With r²SCAN+rVV10, we obtain for hexagonal Y₆CrTe₂ in No. 189 a ρλ along the worst axis of 91.8 ×10⁻¹⁶ Ω m².

Calculations on monoclinic Rb₂LiBS₃ in No. 5 with r²SCAN+rVV10 yield a hole effective mass at 7° from the c axis of 2.6 m0, a hole effective mass along b of 5.5 m0 and a m* of holes at 7° from the normal to (100) of 32 m0.

Calculations on C16H24N2NiO10S2 in P-1 with HSE yield a theoretical smallest direct band-gap energy Eg,dir of 3.91 eV.

With HSE, we obtain for FrKScAgCl6 in F-43m (remark: doubtful: the cell and its end members may not have kept one structure) an energy of mixing ΔE_mix (reference states: Fr₂ScAgCl₆ and K₂ScAgCl₆, both in space group Fm-3m) of 2.598 meV/atom.

With r²SCAN, we obtain for monoclinic Li₃Zn₂SbO₆ in No. 12 a Zn-site Vzz of 1.77 ×10²¹ V/m², an asymmetry parameter η of the Zn EFG tensor of 0.42, an abs(CQ) for Zn of 5.21 MHz, a highest zero-field quadrupole resonance frequency of the Zn nuclei of 1.51 MHz, a Sb-site Vzz of -1.71 ×10²¹ V/m² and an asymmetry parameter η of the Sb EFG tensor of 0.79.

With LAK, we obtain for hexagonal Y₃RhPd₂Ga₃ in No. 189 (remark: doubtful: it includes the strain energy of another functional's geometry) an E_form of -0.85 eV/atom.

With r²SCAN, we obtain for Ca2Sn in Pnma (at 600 K) a cubic force at classical thermal amplitudes (% of harmonic) of 26, a 100 × τ_4ph⁻¹/τ_total⁻¹ for heat-carrying modes of 12 and an off-diagonal contribution to lattice thermal conductivity in percent of 21.

With r²SCAN, we obtain for monoclinic Sc₆GeS₅ in No. 12 a Fermi-level DOS projected onto Sc 3d orbitals (per eV per Sc atom) of 0.73, a Fermi-level DOS projected onto Ge 4s orbitals (per eV per Ge atom) of 0.003, a Fermi-level DOS projected onto Ge 4p orbitals (per eV per Ge atom) of 0.11 and a Fermi-level DOS projected onto S 3p orbitals (per eV per S atom) of 0.058.